Computed values

Ga3P2Se (P-3m1) (start: HSE06) was studied in G0W0@HSE06 with spin-orbit coupling, where its classification margin from one-shot GW equals 0.96 eV and its E_inv (G0W0, negative for inverted bands) equals 0.96 eV.